Computed values

K$_2$MnO$_{11}$U$_3$ [No. 167] was studied in HSE06, where its computed band gap equals 3.09 eV. Within r²SCAN+SOC, Ce2NBi [P4/nmm] is found to have a computed band gap of 0.00 eV. Within EV93, wurtzite ZnS [P63mc] (-4.5% uniaxial strain along [1-100]) is found to have a computed band gap of 2.80 eV. In experiments on unstrained ZnS (2H, P63mc), the band gap is 3.91 eV (2 K, gap at Gamma). chalcopyrite silver indium selenide [No. 122] was studied in optB86b-vdW, where its computed band gap equals 0.00 eV. Experiment gives it a band gap of 1.24 eV (chalcopyrite). Al$_3$AsGaSb$_3$ [No. 38] (at a pressure of 2 GPa) was studied in HSE06, where its computed band gap equals 0.59 eV. Within HSE06, GeMnNi [No. 194] is found to have a computed band gap of 0.00 eV. Within HSE06, the (110) surface of AgLa$_2$Mg$_4$Pt [No. 38] (7.8-Å-thick slab) is found to have a computed band gap of 0.00 eV. ScAlN2 [R3m] (+3% uniaxial strain along [0001], other dimensions held) was studied in LDA, where its computed band gap equals 2.91 eV. HfTi2Pd4As4 [Pm] was studied in HSE06, where its computed band gap equals 0.00 eV. Within HSE06, GdI$_6$In$_2$Rb [No. 146] is found to have a computed band gap of 3.09 eV. Within HSE06, Sr2HfO4 [I41/acd] is found to have a computed band gap of 5.54 eV. Li2CuIBr2 [Cmc21] was studied in HSE06, where its computed band gap equals 4.10 eV.